We ran r2SCAN on Au2InGa2 (space group P2_1/m) and found that its mean Bader basin volume (Au) is 24.3 Å³, its mean Bader basin volume (In) is 18.5 Å³ and its mean Bader basin volume (Ga) is 16.8 Å³.
We ran r2SCAN+rVV10 on Rb3Ac3PuS8 (space group R-3m) and found that its mean Bader basin volume (Rb) is 29.0 Å³, its mean Bader basin volume (Ac) is 25.5 Å³, its mean Bader basin volume (Pu) is 19.3 Å³ and its mean Bader basin volume (S) is 36.5 Å³.
We ran r2SCAN on MgAu4Zn2Al (space group R-3m) and found that its mean Bader basin volume (Mg) is 5.5 Å³, its mean Bader basin volume (Au) is 23.2 Å³, its mean Bader basin volume (Zn) is 12.1 Å³ and its mean Bader basin volume (Al) is 6.6 Å³.
When LaPt2Al4 (space group Pnma) is calculated with r2SCAN, the mean Bader basin volume (La) is 22.8 Å³, the mean Bader basin volume (Pt) is 35.4 Å³ and the mean Bader basin volume (Al) is 9.4 Å³.
We ran r2SCAN+rVV10 on TeSeF (space group P-1) and found that its mean Bader basin volume (Te) is 24.1 Å³, its mean Bader basin volume (Se) is 28.1 Å³ and its mean Bader basin volume (F) is 14.4 Å³.
When La2VN3 (space group Immm) is calculated with r2SCAN, the mean Bader basin volume (La) is 19.0 Å³, the mean Bader basin volume (V) is 11.7 Å³ and the mean Bader basin volume (N) is 14.0 Å³.
When calcium metavanadate (space group P-31m) is calculated with r2SCAN, the mean Bader basin volume (Ca) is 12.2 Å³, the mean Bader basin volume (V) is 6.1 Å³ and the mean Bader basin volume (O) is 13.5 Å³.
We ran r2SCAN+rVV10 on Pb2HgSnBr8 (space group P2/m) and found that its mean Bader basin volume (Pb) is 25.2 Å³, its mean Bader basin volume (Hg) is 21.3 Å³, its mean Bader basin volume (Sn) is 23.9 Å³ and its mean Bader basin volume (Br) is 38.5 Å³.
When Co2HfGa (space group P4/mmm) is calculated with r2SCAN, the mean Bader basin volume (Co) is 14.1 Å³, the mean Bader basin volume (Hf) is 12.5 Å³ and the mean Bader basin volume (Ga) is 13.7 Å³.
When Co7Ga3 (space group C2/m) is calculated with r2SCAN, the mean Bader basin volume (Co) is 11.5 Å³ and the mean Bader basin volume (Ga) is 11.7 Å³.
We ran r2SCAN on SrCa3Zn2 (space group P4mm) and found that its mean Bader basin volume (Sr) is 26.7 Å³, its mean Bader basin volume (Ca) is 21.5 Å³ and its mean Bader basin volume (Zn) is 50.1 Å³.
When ZrTiCo2 (space group P4/mmm) is calculated with r2SCAN, the mean Bader basin volume (Zr) is 14.1 Å³, the mean Bader basin volume (Ti) is 10.2 Å³ and the mean Bader basin volume (Co) is 17.6 Å³.
When CaCe2S2F4 (space group I4/mmm) is calculated with r2SCAN, the mean Bader basin volume (Ca) is 11.5 Å³, the mean Bader basin volume (Ce) is 17.9 Å³, the mean Bader basin volume (S) is 25.2 Å³ and the mean Bader basin volume (F) is 13.4 Å³.
We ran r2SCAN on CeThS4 (space group P4/mmm) and found that its mean Bader basin volume (Ce) is 18.4 Å³, its mean Bader basin volume (Th) is 20.1 Å³ and its mean Bader basin volume (S) is 26.7 Å³.
We ran r2SCAN on Bi(SeO3)Br (space group P212121) and found that its mean Bader basin volume (Bi) is 19.6 Å³, its mean Bader basin volume (Se) is 16.1 Å³, its mean Bader basin volume (Br) is 34.8 Å³ and its mean Bader basin volume (O) is 15.3 Å³.
We ran r2SCAN on Mg2PdAu6 (space group C2/m) and found that its mean Bader basin volume (Mg) is 5.5 Å³, its mean Bader basin volume (Pd) is 18.3 Å³ and its mean Bader basin volume (Au) is 20.6 Å³.